Simulation summary

compound	space group	theory	remark	result
Ca1 Cu2 Ti1	No. 123	MACE-MPA-0 (machine-learned potential)	-	volume of the conventional unit cell (Z = 1) 73.07 Å³
CsHS2O7	P-1	r²SCAN	-	volume of the conventional unit cell (Z = 2) 353.3 Å³
KHC2O	No. 1	r2SCAN+rVV10	-	volume of the conventional unit cell (80 atoms) 966.4 Å³; volume per atom 12.08 Å³
Ca2 Hg1 Se5 Zn2	No. 119	r2SCAN+rVV10	-	volume of the conventional unit cell (Z = 2) 564.0 Å³
Au1 Co2 Mn1 N1	No. 123	PET-OMat-S (machine-learned potential)	-	volume of the conventional unit cell 58.18 Å³; number of formula units Z 1
Mg2TeO5	C2/c	r²SCAN	-	volume of the conventional unit cell 354.6 Å³; number of formula units Z 4
Al2 B2 Bi1 In1 Sb4	No. 44	MACE-MPA-0 (machine-learned potential)	-	volume of the conventional unit cell (Z = 2) 517.6 Å³
Au3 La1 Pt1	No. 44	r²SCAN	-	volume of the conventional unit cell 211.1 Å³; number of atoms in the cell 10
AlSb	F-43m	PBE	-	volume of the conventional unit cell (8 atoms) 242.4 Å³
LaCu3S3	Cmcm	PBE	-	volume of the conventional unit cell 508.5 Å³; number of formula units Z 4; volume per atom 18.16 Å³
Na2 Se4 Ta1 Tl1	No. 121	LDA	-	volume of the conventional unit cell 403.5 Å³; number of atoms in the cell 16
CaFe6O10	P-1	r2SCAN+U	-	volume of the conventional unit cell (Z = 4) 799.7 Å³
O8 Pb1 Si1 Sn2	No. 12	r²SCAN	-	volume of the conventional unit cell 271.4 Å³; number of atoms in the cell 24
Cl6 Cs2 Re1	No. 225	PBEsol	-	volume of the conventional unit cell (36 atoms) 1066 Å³; volume per atom 29.61 Å³
Hf1 O3 Tl2	No. 147	r2SCAN+rVV10	-	volume of the conventional unit cell (Z = 2) 222.4 Å³
As1 K3	No. 194	LDA	-	volume of the conventional unit cell 271.6 Å³; number of atoms in the cell 8
Ge6 Pb2 Si3 Sn1	No. 8	PET-OMAD-S (machine-learned potential)	-	volume of the conventional unit cell 611.2 Å³; number of formula units Z 2
wurtzite GaN	P63mc	PBEsol	-	volume of the conventional unit cell (4 atoms) 45.44 Å³
Zr2CO	R-3m	PBEsol	-	volume of the conventional unit cell (hexagonal axes) 148.1 Å³; number of atoms in the cell 12
L12 ZrAl3	-	PBEsol	-	volume of the conventional unit cell (4 atoms) 67.58 Å³
Cl2 V1	No. 163	r2SCAN+rVV10	-	volume of the conventional unit cell 372.1 Å³; number of atoms in the cell 18; volume per atom 20.67 Å³
Cu3 K1 O2	No. 164	AM05	-	volume of the conventional unit cell (Z = 1) 110.1 Å³; volume per atom 18.34 Å³
CdMg3O4	Amm2	PBEsol+D3	-	volume of the conventional unit cell 217.2 Å³; number of formula units Z 2
Na2Al2PoTe3	Fmm2	vdW-DF-C09	-	volume of the conventional unit cell 924.1 Å³; number of formula units Z 4; volume per atom 28.88 Å³
Pd5 Zn2	No. 139	LDA	-	volume of the conventional unit cell 190.8 Å³; number of atoms in the cell 14
O7 P2 Rb4	No. 194	r²SCAN	-	volume of the conventional unit cell 500.2 Å³; number of formula units Z 2
In1 P4 Y3	No. 221	SevenNet-0 (machine-learned potential)	-	volume of the conventional unit cell 182.9 Å³; number of atoms in the cell 8
PtZn2	I4/mmm	PBEsol	-	volume of the conventional unit cell 85.17 Å³; number of atoms in the cell 6
B1 Cu1 O2	No. 14	SevenNet-l3i5 (machine-learned potential)	doubtful: it relaxed to a cell whose proportions differ from the given one's by over 8%	volume of the conventional unit cell (16 atoms) 193.5 Å³
Y2NiSiS6	P4/mmm	PBEsol	-	volume of the conventional unit cell 179.2 Å³; number of formula units Z 1
Ca1 Na1 O3 Sc1	No. 5	r²SCAN	-	volume of the conventional unit cell 291.4 Å³; number of formula units Z 4
Cd4 S3 Se1	No. 221	revTPSS	-	volume of the conventional unit cell 167.8 Å³; number of formula units Z 1; volume per atom 20.98 Å³